When the 119Sn nuclear gamma resonance (NGR) spectrum of SnNi$_4$Ca$_2$Sb$_3$ (space group P-4m2) is calculated with r2SCAN meta-GGA, the isomer shift (IS) at the Sn site relative to CaSnO$_3$ or SnO$_2$ is 1.84 mm/s, the Sn quadrupole splitting is 1.36 mm/s, the principal component of the electric field gradient at the tin site is -16.4 ×10²¹ V/m² and the asymmetry parameter of the electric field gradient at Sn is 0.00.
When the 119Sn nuclear gamma resonance (NGR) spectrum of PbCl2-type SnCl$_2$ is calculated with r²SCAN+rVV10, the isomer shift (IS) at the Sn site relative to CaSnO$_3$ or SnO$_2$ is 4.12 mm/s, the Sn quadrupole splitting is 0.72 mm/s, the principal component of the electric field gradient at the tin site is -8.09 ×10²¹ V/m² and the asymmetry parameter of the electric field gradient at Sn is 0.67.
When the 119Sn nuclear gamma resonance (NGR) spectrum of SnHgCuAgS$_4$ (space group I-4) is calculated with r2SCAN meta-GGA, the isomer shift (IS) at the Sn site relative to CaSnO$_3$ or SnO$_2$ is 1.58 mm/s, the Sn quadrupole splitting is 0.02 mm/s, the principal component of the electric field gradient at the tin site is -0.27 ×10²¹ V/m² and the asymmetry parameter of the electric field gradient at Sn is 0.00.
When the 119Sn nuclear gamma resonance (NGR) spectrum of Sn$_2$MnRa$_3$O$_9$ (space group P-3m1) is calculated with r2SCAN meta-GGA, the isomer shift (IS) at the Sn site relative to CaSnO$_3$ or SnO$_2$ is 0.15 mm/s, the Sn quadrupole splitting is 0.02 mm/s, the principal component of the electric field gradient at the tin site is -0.25 ×10²¹ V/m² and the asymmetry parameter of the electric field gradient at Sn is 0.01.
We ran r2SCAN meta-GGA on the 119Sn nuclear gamma resonance (NGR) spectrum of Sn$_2$In$_2$Sr$_3$ (space group C2/m) and found that its isomer shift (IS) at the Sn site relative to CaSnO$_3$ or SnO$_2$ is 2.05 mm/s, its Sn quadrupole splitting is -1.38 mm/s, its principal component of the electric field gradient at the tin site is 15.4 ×10²¹ V/m² and its asymmetry parameter of the electric field gradient at Sn is 0.68.
We ran r²SCAN+rVV10 on the 119Sn nuclear gamma resonance (NGR) spectrum of Sn$_2$FeO$_2$Cl$_2$ (space group C2/m) and found that its isomer shift (IS) at the Sn site relative to CaSnO$_3$ or SnO$_2$ is 3.38 mm/s, its Sn quadrupole splitting is 1.89 mm/s, its principal component of the electric field gradient at the tin site is -21.7 ×10²¹ V/m² and its asymmetry parameter of the electric field gradient at Sn is 0.57.
When the 119Sn nuclear gamma resonance (NGR) spectrum of SnCaFr$_2$Cl$_6$ (space group Fm-3m) is calculated with r²SCAN+rVV10, the isomer shift (IS) at the Sn site relative to CaSnO$_3$ or SnO$_2$ is 4.42 mm/s and the Sn quadrupole splitting is 0.00 mm/s.
When the 119Sn Mössbauer spectrum of In3GaSn (space group P21/m) is calculated with r2SCAN meta-GGA, the isomer shift (IS) at the Sn site relative to CaSnO$_3$ or SnO$_2$ is 2.79 mm/s, the Sn quadrupole splitting is 0.30 mm/s, the principal component of the electric field gradient at the tin site is -3.36 ×10²¹ V/m² and the asymmetry parameter of the electric field gradient at Sn is 0.63.